Computed values

CdZnTe$_{2}$ (space group I-42d) | AMSET without the carriers' screening of phonons (r2SCAN's bands fitted to HSE06's, with spin-orbit coupling) | fraction of hole scattering due to polar phonons in the pure crystal at 900 K: 92 % | thermoelectric power factor (PF) anisotropy ratio, best/worst axis, with hole doping optimized for the best axis (AMSET, T = 900 K): 1.0 | maximum p-type power factor along the best axis at 900 K from AMSET: 16.4 μW/(cm K²) | p-type conductivity at p = 10¹⁹ cm⁻³ and 900 K (AMSET): 28 S/cm | AMSET-calculated mobility at 900 K for a hole concentration of 10¹⁹ cm⁻³: 18 cm² V⁻¹ s⁻¹